compound & space group & functional & remark & magnetic moment [μB/formula unit] \\
\hline
tetragonal Na2La2Mn3O10 & I4/mmm & DFT-r2SCAN & another spin order may be lower & 8.99 \\
Fe3PdN & Pm-3m & DFT-r2SCAN & - & 8.78 \\
orthorhombic LaSc2Ge3 & Cmcm & DFT-r2SCAN & the magnetic order is undecided & 0.50 \\
orthorhombic KTi3Bi3Te & Fmm2 & DFT-r2SCAN & - & 0.00 \\
BaAu2 & Fm-3m & r2SCAN+rVV10 & - & 0.00 \\
orthorhombic Na2LiAs & Cmcm & r2SCAN+rVV10 & - & 0.00 \\
CaMnTiN3 & Cc & DFT-r2SCAN & - & 4.00 \\
monoclinic CoPdPt3 & C2/m & DFT-r2SCAN & - & 0.00 \\